DFT results

crystal; symmetry; functional; result
MgTiIrPt; F-43m; r2SCAN meta-GGA; "unscreened plasma energy of free electrons 4.97 eV; lowest plasmon 16.97 eV; plasmonic quality −ε1/ε2 at 633 nm 0.00; sunlight absorbed by an opaque piece 44 %; daylight through a 10 nm film 29 %; mean interband ε2 from 800 to 2500 nm 32"
orthorhombic Ba3MgIn; Cmcm; r2SCAN meta-GGA; "unscreened plasma energy of free electrons 2.31 eV; least unscreened plasma energy over polarisations 1.22 eV; lowest plasmon 8.37 eV; plasmonic quality −ε1/ε2 at 633 nm 0.24; sunlight absorbed by an opaque piece 42 %; daylight through a 10 nm film 35 %"
cubic GaAlGe; F-43m; r2SCAN meta-GGA; "unscreened plasma energy of free electrons 3.62 eV; lowest plasmon 14.76 eV; plasmonic quality −ε1/ε2 at 633 nm 2.1; sunlight absorbed by an opaque piece 12 %; daylight through a 10 nm film 17 %; mean interband ε2 from 800 to 2500 nm 135"
cubic TiNi4Cu; F-43m; r2SCAN meta-GGA; "unscreened plasma energy of free electrons 3.82 eV; lowest plasmon 9.83 eV; plasmonic quality −ε1/ε2 at 633 nm 0.45; sunlight absorbed by an opaque piece 33 %; daylight through a 10 nm film 19 %; mean interband ε2 from 800 to 2500 nm 68"
tetragonal RhCuZn2; I4/mmm; r2SCAN meta-GGA; "unscreened plasma energy of free electrons 6.76 eV; least unscreened plasma energy over polarisations 5.78 eV; lowest plasmon 11.71 eV; plasmonic quality −ε1/ε2 at 633 nm 0.57; sunlight absorbed by an opaque piece 35 %; daylight through a 10 nm film 34 %"
orthorhombic SrCa2Pd; Pnma; r2SCAN meta-GGA; "unscreened plasma energy of free electrons 2.33 eV; least unscreened plasma energy over polarisations 1.97 eV; lowest plasmon 5.34 eV; plasmonic quality −ε1/ε2 at 633 nm 1.2; sunlight absorbed by an opaque piece 35 %; daylight through a 10 nm film 55 %"
tetragonal Sr2Au3InAl4; P-4m2; r2SCAN meta-GGA; "unscreened plasma energy of free electrons 5.10 eV; least unscreened plasma energy over polarisations 3.64 eV; lowest plasmon 12.30 eV; plasmonic quality −ε1/ε2 at 633 nm 0.47; sunlight absorbed by an opaque piece 35 %; daylight through a 10 nm film 30 %"
tetragonal La2IrPd3Al4; P-4m2; r2SCAN meta-GGA; "unscreened plasma energy of free electrons 4.05 eV; least unscreened plasma energy over polarisations 2.74 eV; lowest plasmon 13.21 eV; plasmonic quality −ε1/ε2 at 633 nm 0.32; sunlight absorbed by an opaque piece 36 %; daylight through a 10 nm film 32 %"
hexagonal MgNi6Si4; P-6m2; r2SCAN meta-GGA; "unscreened plasma energy of free electrons 3.92 eV; least unscreened plasma energy over polarisations 3.66 eV; lowest plasmon 19.00 eV; sunlight absorbed by an opaque piece 43 %; daylight through a 10 nm film 24 %; width of hyperbolic range 0.00 eV"
Ti6Pt7Al16; Fm-3m; r2SCAN meta-GGA; "unscreened plasma energy of free electrons 2.67 eV; sunlight absorbed by an opaque piece 47 %; daylight through a 10 nm film 20 %; mean interband ε2 from 800 to 2500 nm 28"
hexagonal Ti3CoAl3Si2; P-62m; r2SCAN meta-GGA; "unscreened plasma energy of free electrons 2.74 eV; least unscreened plasma energy over polarisations 2.64 eV; lowest plasmon 17.97 eV; sunlight absorbed by an opaque piece 46 %; daylight through a 10 nm film 21 %; width of hyperbolic range 0.00 eV"
orthorhombic Sc5Pd6Ga; Immm; r2SCAN meta-GGA; "unscreened plasma energy of free electrons 4.57 eV; least unscreened plasma energy over polarisations 3.97 eV; lowest plasmon 11.56 eV; plasmonic quality −ε1/ε2 at 633 nm 0.62; sunlight absorbed by an opaque piece 38 %; daylight through a 10 nm film 52 %"
Lu4Ni13C4; Cmmm; r2SCAN meta-GGA; "unscreened plasma energy of free electrons 2.19 eV; least unscreened plasma energy over polarisations 1.96 eV; lowest plasmon 13.72 eV; plasmonic quality −ε1/ε2 at 633 nm 0.04; sunlight absorbed by an opaque piece 43 %; daylight through a 10 nm film 27 %"
orthorhombic LaRhAg; Cmcm; r2SCAN meta-GGA; "unscreened plasma energy of free electrons 3.39 eV; least unscreened plasma energy over polarisations 2.70 eV; lowest plasmon 10.95 eV; plasmonic quality −ε1/ε2 at 633 nm 0.09; sunlight absorbed by an opaque piece 44 %; daylight through a 10 nm film 28 %"
tetragonal W2Ru3Ga; P4/mmm; r2SCAN meta-GGA; "unscreened plasma energy of free electrons 6.46 eV; least unscreened plasma energy over polarisations 4.58 eV; sunlight absorbed by an opaque piece 38 %; daylight through a 10 nm film 13 %; width of hyperbolic range 0.00 eV; mean interband ε2 from 800 to 2500 nm 25"
tetragonal Zr8Pd3Zn; P4/mmm; r2SCAN meta-GGA; "unscreened plasma energy of free electrons 3.65 eV; least unscreened plasma energy over polarisations 2.78 eV; lowest plasmon 13.19 eV; plasmonic quality −ε1/ε2 at 633 nm 0.15; sunlight absorbed by an opaque piece 39 %; daylight through a 10 nm film 18 %"